Computed values

AgAuSn₈ in C222, No. 21 | optB88-vdW (remark: doubtful: it includes the strain energy of another functional's geometry) | ΔE_f: 0.01 eV atom⁻¹
Zr₃CuZn₂ in P4/mmm, No. 123 | r2SCAN | ΔE_f: -0.24 eV atom⁻¹